Computed values

Q: What does r2SCAN+U give for monoclinic Mn(SeO$_{3}$)$_{2}$ [P2$_{1}$/c]?
A: The C$_{V}$,m at 50 K is 25.2 J/(mol K), the C$_{V}$,m at 100 K is 64.8 J/(mol K), the C$_{V}$,m at 200 K is 125.1 J/(mol K), the C$_{V}$,m at 298 K is 162.0 J/(mol K), the C$_{V}$,m at 600 K is 204.3 J/(mol K) and the C$_{V}$,m at 1000 K is 216.9 J/(mol K).

Q: What does r2SCAN meta-GGA give for NbW6Mo [Cmmm]?
A: The E_above_hull is 14 meV/atom, the cohesive energy (E$_{coh}$) is 7.52 eV atom⁻¹, the density of states at the Fermi level is 0.39 per eV per atom, the unenhanced Sommerfeld coefficient γ is 7.28 mJ/(mol K²), the crystal density is 16.67 g/cm³ and the E$_{form}$ (SOC) is -0.026 eV atom⁻¹.

Q: What does r2SCAN meta-GGA give for cubic HfPdAgZn [F-43m]?
A: The E_above_hull is 113 meV/atom, the cohesive energy (E$_{coh}$) is 4.03 eV atom⁻¹, the density of states at the Fermi level is 0.56 per eV per atom, the unenhanced Sommerfeld coefficient γ is 5.28 mJ/(mol K²), the crystal density is 11.42 g/cm³ and the E$_{form}$ (SOC) is -0.326 eV atom⁻¹.

Task: estimate the r2SCAN meta-GGA result for tetragonal MgHf$_{12}$In$_{3}$ [P4/mmm].
Answer: E_above_hull 27 meV/atom, cohesive energy (E$_{coh}$) 5.44 eV atom⁻¹, density of states at the Fermi level 0.85 per eV per atom, unenhanced Sommerfeld coefficient γ 31.8 mJ/(mol K²), crystal density 12.11 g/cm³ and E$_{form}$ (SOC) -0.110 eV atom⁻¹